DFT (PBEsol) run on cubic Mg2Sc (space group Fd-3m) (remark: without LO-TO splitting) finished: highest phonon wavenumber at q = 0 (without LO–TO splitting) = 395 cm⁻¹